Simulation summary

Q: What does r²SCAN give for rhombohedral Sc-Li-Ga compound ScLiGa2 [R-3m, no. 166]?
A: The volume of the conventional unit cell (hexagonal axes, 12 atoms) is 210.4 Å³ and the volume per atom is 17.53 Å³.

Q: What does PBEsol give for monoclinic TaAsP [C2/m, no. 12]?
A: The volume of the conventional unit cell (Z = 4) is 200.9 Å³.

Q: What does r2SCAN+rVV10 give for rock-salt strontia [Fm-3m, no. 225]?
A: The volume of the conventional unit cell is 135.8 Å³ and the number of formula units Z is 4.

Task: estimate the r²SCAN result for monoclinic elemental tin (Sn) [P2_1/m, no. 11].
Answer: volume of the conventional unit cell (10 atoms) 365.2 Å³

Q: What does r²SCAN give for monoclinic hafnium zirconium titanium silicide HfZrTi2Si8 [Cm, no. 8]?
A: The volume of the conventional unit cell is 368.3 Å³, the number of formula units Z is 2 and the volume per atom is 15.34 Å³.

Q: What does r2SCAN+rVV10 give for KCoS2 [R3m]?
A: The volume of the conventional unit cell (hexagonal axes, 12 atoms) is 217.1 Å³.

Q: What does MACE-MPA-0 (machine-learned potential) give for β-MgPd3 [Pm-3m]?
A: The volume of the conventional unit cell (Z = 1) is 63.50 Å³.

Task: estimate the HSEsol result for tetragonal Ag16MgBe7Si8Te32 [I-4, no. 82].
Answer: volume of the conventional unit cell 3516 Å³, number of atoms in the cell 128 and volume per atom 27.47 Å³

Task: estimate the PBE+U result for tetragonal Ni2SeO6 [P4_2/mnm, no. 136].
Answer: volume of the conventional unit cell (Z = 2) 180.9 Å³ and volume per atom 10.05 Å³

Task: estimate the RPBE result for Al2NP [P3m1].
Answer: volume of the conventional unit cell (4 atoms) 61.49 Å³ and volume per atom 15.37 Å³

Task: estimate the optB88-vdW result for cubic Li-Ni-Al compound LiNiAl2 [Fm-3m, no. 225].
Answer: volume of the conventional unit cell (16 atoms) 203.6 Å³

Task: estimate the PET-OMat-S (machine-learned potential) result for tetragonal Pt-Pb compound PtPb4 [P4/nbm, no. 125].
Answer: volume of the conventional unit cell (Z = 2) 287.7 Å³